{"formula": "Ba1 K1 P1 S4", "sg": "Pnma, No. 62", "xc": "r2SCAN+rVV10", "elastic tensor component C11 [GPa]": 23.0, "elastic tensor component C12 [GPa]": 6.1, "elastic tensor component C13 [GPa]": 22.5, "elastic tensor component C22 [GPa]": 58.2, "elastic tensor component C23 [GPa]": 13.4, "elastic tensor component C33 [GPa]": 38.0}